Simulation summary

Within MACE-MPA-0 (machine-learned potential), Hf3MoW2N6 (space group P3) is found to have a conventional cell volume of 138.3 Å³ and a number of atoms in the cell of 12.